Formula & Space group & System & Method & Remark & Result \\
\hline
CNbTi & Pmmn & - & DFT-PBEsol & - & average volume per atom 13.2 Å³ per atom \\
alpha-quartz silicon dioxide & P3221 & interstitial K & DFT-r2SCAN & - & metastable transition level ε(+/0) measured from the VBM 6.52 eV \\
Al2Cu2Ga & Pmmn & - & DFT-r2SCAN & - & N(E_F) 0.17 per eV per atom \\
Ca2VO4Cl & Pbcm & Cl on O's site, site 8e at 0.46 0.23 0.62, in the growth that favours it most & r2SCAN with HSE06 band edges & further charges may be stable & formation energy at the VBM for charge state 0 1.96 eV \\
CaIrLa & Pnma & neutral La vacancy, 24-atom cell & DFT-PBEsol & - & DOS within ~0.4 eV of E_F 0.618 states/eV per atom \\
ZrI2 & P63/mmc & - & r2SCAN+D4 & - & total magnetic moment per atom 0.00 μB/atom \\
BiBr6CuRb & P1 & - & r2SCAN+rVV10 & - & electron effective mass m_n* (density of states) 11 mₑ; effective density of states at the conduction band edge at 300 K 8.9e+20 cm^-3; ΔE to next CB (same spin) 2.61 eV; hole mass 11 mₑ; density of states effective mass of holes 9.5 mₑ; effective valence band density of states (300 K) 7.4e+20 cm^-3 \\
Al2BCaFe2 & P4/mmm & - & DFT-r2SCAN & - & electric field gradient V_zz at Al -1.01 ×10²¹ V/m²; quadrupole asymmetry parameter for aluminum 0.30; magnitude of C_Q(Al) 3.59 MHz; frequency of the uppermost Al NQR line 1.06 MHz; electric field gradient V_zz at B 1.67 ×10²¹ V/m²; quadrupole asymmetry parameter for boron 0.01 \\
Nb3Pt8Zr & Immm & - & DFT-r2SCAN & - & DOS within ~0.4 eV of E_F 0.373 states/eV per atom \\
La3Ag4Sn2Ge2 & Immm & - & DFT-r2SCAN & - & ħω_p (intraband, unscreened) 2.63 eV; lowest bare plasma energy over all polarisations 1.96 eV; ħω of the lowest plasmon 12.24 eV; solar-weighted absorptance of an optically thick sample 50 %; visible light transmittance of a 10 nm film 23 %; width of the hyperbolic frequency range 0.00 eV \\
BaO10Sc2Si3 & P21/m & interstitial H & r2SCAN with HSE06 band edges & - & transition level ε(+/-) measured from the VBM 4.25 eV; transition level ε(+/-) measured down from the CBM 2.59 eV \\
Al2AuPd & P4/mmm & - & DFT-r2SCAN & - & mass density 9.854 g cm⁻³; mean nearest-neighbor separation 2.695 Å; lattice parameter along the a axis 4.339 Å; cell parameter along the c axis 3.199 Å; shortest interatomic distance involving Au 2.695 Å \\
Pd4Sb2Sr & P42/mnm & (221) slab & DFT-r2SCAN & - & specific surface energy 0.89 J/m2 \\
ZrNi4Sn & F-43m & (111) surface, ending in Sn over Ni and, on the other side, ending in 3 Ni over Zr & DFT-r2SCAN & - & averaged surface energy E_surf 1.65 J/m2; mean surface stress (f_xx + f_yy)/2 (tension positive) 1.9 N/m \\
B2MnRh5Sc2 & P4/mbm & (110) slab, outermost layer 2 Mn, subsurface ScRh2 & DFT-r2SCAN & - & electron work function 3.61 eV \\
CrFCl2 & Immm & +2% biaxial strain in the (001) plane, other dimensions held & SCAN & - & total magnetic moment per atom 0.75 μB/atom \\
AgPd3Se6 & P21/m & - & DFT-r2SCAN & - & electric field gradient V_zz at Ag -6.44 ×10²¹ V/m²; quadrupole asymmetry parameter for silver 0.27 \\
Sb(0001) on ZrO2(110) (polar orthorhombic hafnia structure) & - & - & r2SCAN+rVV10 with HSE06 band edges & - & φ_Bn 2.87 eV \\
AlInMgTe4 & I-4 & at 600 K & r2SCAN+rVV10 & - & phonon frequency below which 50% of the heat is carried 29 1/cm; phonon frequency below which 90% of the heat is carried 66 1/cm \\
CuGa3Gd & I4mm & - & DFT-r2SCAN & - & plasma frequency ω_p 4.53 eV; RMS Fermi velocity 7.11 ×10⁵ m/s; ρλ 19.1 ×10⁻¹⁶ Ω m²; smallest intraband plasma frequency 3.15 eV; ω_p,max 5.08 eV; resistivity scaling figure of merit ρλ for the best axis 16.2 ×10⁻¹⁶ Ω m² \\
AlInTe3 & Cmc21 & - & r2SCAN+D3(BJ) & - & average volume per atom 32.4 Å³ per atom \\
TlMnF4·H2O & C2/c & - & r2SCAN+U & - & G 11.2 GPa; Young's modulus 29.8 GPa; Poisson's ratio ν 0.32; mass density 5.16 g cm⁻³; modulus of hydrostatic compression 25.7 GPa; elastic anisotropy (universal index) 2.3 \\
Mo3B2(110) (P4/mbm)/carbon(110) (Fd-3m), lattice match 2 & - & - & r2SCAN+rVV10 & - & shortest interatomic distance across the interface 1.56 Å \\
Mn5Ru6V & Cmmm & - & DFT-r2SCAN & - & G 113 GPa; Young's modulus 288 GPa; Poisson's ratio ν 0.28; mass density 9.60 g cm⁻³; modulus of hydrostatic compression 214 GPa; elastic anisotropy (universal index) 0.56 \\
BiO5Ru & P1 & - & r2SCAN+rVV10 & - & normalized volume derivative of the magnetic moment, (V/M)(dM/dV) 0.28; modulus of hydrostatic compression 18.4 GPa \\
HgSe4Tm2 & Fd-3m & - & DFT-HSE06 & 4f levels left out & theoretical E_gap 0.61 eV \\
R-3c IrF3(01-12) on P4/mbm RbAlF4(001) & - & - & r2SCAN+rVV10 & - & work of separation 0.15 J/m2; shortest interatomic distance across the interface 2.92 Å; interfacial dipole 0.74 eV \\
Ir4Sc3Zn & P4/mmm & - & DFT-r2SCAN & - & reflectivity at 450 nm 39 %; reflectivity at 550 nm 49 %; reflectivity at 633 nm 59 %; reflectivity at 650 nm 60 % \\
AgBC4N4 & P-43m & +1.6% uniaxial strain along [001] & DFT-HSE06 & - & theoretical minimum direct energy gap 6.152 eV; strain energy per atom 0.124 meV/atom; uniaxial stress σ (positive in tension) 0.111 GPa \\
alpha-IrV & Cmmm & +2.4% uniaxial strain along [010], other dimensions held & DFT-PBEsol & - & DOS within ~0.2 eV of E_F 0.728 states/eV per atom; ⟨v_F⟩ 2.608 10⁵ m/s; strain energy per atom 10.11 meV/atom; uniaxial stress σ (positive in tension) 9.792 GPa \\
Co6AgP4 & P-6m2 & - & DFT-r2SCAN & - & worst-axis resistivity scaling figure of merit ρ_0 × λ 48.3 ×10⁻¹⁶ Ω m² \\
Ga2S3 & I41md & electrons & r2SCAN + SOC & - & peak thermoelectric power factor per relaxation time at 300 K 14 ×10¹⁰ W/(m K² s); peak thermoelectric power factor per relaxation time at 600 K 36 ×10¹⁰ W/(m K² s); peak thermoelectric power factor per relaxation time at 900 K 54 ×10¹⁰ W/(m K² s) \\